Calculated properties

Zn3WN4 (Pmn21), W vacancy, in equilibrium with the phases into which the crystal would decompose
functional: r2SCAN with HSE06 band edges
remark: further charges may be stable
formation energy (EF = Eg/2): 7.06 eV

double perovskite Sr2ScSbO6 (P21/c, #14), N_O center, Wyckoff 4e, fractional coordinates (0.31, 0.23, 0.03), defect formation energy minimized over allowed chemical potentials
functional: r2SCAN with HSE06 band edges
formation energy (EF = Eg/2): 2.51 eV